First-principles data

Ru2RhCo4 [Cm, monoclinic] / PBEsol+DMFT / γel: 56.280 mJ/(mol K²)